Task: estimate the r2SCAN+rVV10 result for CaGa6Te10 [C2].
Answer: formation energy -0.6 eV per atom

Q: What does r2SCAN give for Ca5Ta4O15 [P321]?
A: The formation energy is -3.3 eV per atom.

Task: estimate the r2SCAN result for Ba3Mg2Au4Zn2 [P-3m1, trigonal].
Answer: formation energy -0.6 eV per atom

Q: What does r2SCAN+U give for AlTiW2O8 [P-1, triclinic]?
A: The formation energy is -2.6 eV per atom.

Task: estimate the r2SCAN result for TiVAl6 [P4/mmm, tetragonal].
Answer: formation energy -0.3 eV per atom

Task: estimate the r2SCAN result for ThCd3 [P63/mmc, hexagonal].
Answer: formation energy -0.2 eV per atom

Q: What does r2SCAN give for La2O2(CO3) [Ama2, orthorhombic]?
A: The formation energy is -3.0 eV per atom.

Q: What does r2SCAN give for SiN2 [Pa-3]?
A: The formation energy is -0.6 eV per atom.

Task: estimate the r2SCAN result for BaRh2Ge2As4 [P21/c, monoclinic].
Answer: formation energy -0.4 eV per atom

Q: What does vdW-DF-cx give for zircon-type YCrO4?
A: The formation energy is -2.7 eV per atom.

Task: estimate the r2SCAN+U result for Ca2VO3 [Immm, orthorhombic].
Answer: formation energy -2.9 eV per atom

Q: What does r2SCAN give for a random alloy of Pt3In0.25Mn0.75 [Pm-3m]?
A: The formation energy is -0.5 eV per atom.

Task: estimate the r2SCAN result for RuSn [P213].
Answer: formation energy 0.0 eV per atom

Task: estimate the r2SCAN result for Ag4SnSe5 [P1, triclinic].
Answer: formation energy -0.2 eV per atom

Task: estimate the PET-OMat-S (machine-learned potential) result for Hg2Ge2Bi3As [C2].
Answer: formation energy 0.2 eV per atom

Q: What does r2SCAN give for BaRuRhAs2 [I-4m2]?
A: The formation energy is -0.9 eV per atom.

Task: estimate the r2SCAN result for Y3InO [C2/c].
Answer: formation energy -1.5 eV per atom

Task: estimate the TM result for GaAlNP [R3m].
Answer: formation energy -0.4 eV per atom

Q: What does r2SCAN give for La7Ni16 [I-42m, tetragonal]?
A: The formation energy is -0.3 eV per atom.

Q: What does r2SCAN+rVV10 give for Pt2Se [P21/m, monoclinic]?
A: The formation energy is -0.2 eV per atom.

Q: What does r2SCAN+rVV10 give for Rb2YPuSe4 [P2/m, monoclinic]?
A: The formation energy is -1.9 eV per atom.

Q: What does r2SCAN+U give for TlCuAlF6 [C2, monoclinic]?
A: The formation energy is -2.8 eV per atom.

Task: estimate the r2SCAN result for a substitutionally disordered alloy of BaZrxSn1−xO3 (x = 0.381) [Pm-3m, cubic].
Answer: formation energy -2.9 eV per atom

Task: estimate the r2SCAN result for Tm2S3 [Ia-3, cubic].
Answer: formation energy -2.4 eV per atom

Q: What does r2SCAN give for Na2Ca3Ta2O9 [R32, rhombohedral]?
A: The formation energy is -3.0 eV per atom.

Q: What does r2SCAN give for CaYAu3 [Cmcm, orthorhombic]?
A: The formation energy is -0.8 eV per atom.

Task: estimate the PBEsol result for SrTa7O9 [P4/mmm].
Answer: formation energy -2.4 eV per atom

Q: What does MACE-MPA-0 (machine-learned potential) give for Mg3CdSn2S6 [P4mm] (remark: doubtful: it includes the strain energy of another functional's geometry)?
A: The formation energy is -0.6 eV per atom.

Task: estimate the r2SCAN+rVV10 result for PuSbTe [P4/nmm, tetragonal].
Answer: formation energy -1.1 eV per atom

Task: estimate the r2SCAN+rVV10 result for SnSe5 [C2/m, monoclinic].
Answer: formation energy -0.1 eV per atom

Q: What does r2SCAN+U give for Sr3ScCrO6 [R-3c, rhombohedral]?
A: The formation energy is -3.2 eV per atom.

Task: estimate the r2SCAN+rVV10 result for VO2(IO3) [Cc, monoclinic].
Answer: formation energy -1.4 eV per atom